Calculated properties

At the r²SCAN level, RhV2C in #194 shows an energy above the hull (EAH) of 14 meV per atom, a cohesive energy of 6.15 eV/atom, a DOS at the Fermi level of 0.77 per eV per atom, an unrenormalized Sommerfeld coefficient γ0 of 7.24 mJ/(mol K²) and a density of 7.92 g/cc.

At the r2SCAN+rVV10 level, VSe4I in #15 shows an energy above the hull (EAH) of 22 meV per atom, a cohesive energy of 3.29 eV/atom, a DOS at the Fermi level of 0.20 per eV per atom, an unrenormalized Sommerfeld coefficient γ0 of 2.82 mJ/(mol K²), a density of 4.96 g/cc and a formation energy per atom including spin-orbit coupling of -0.426 eV/atom.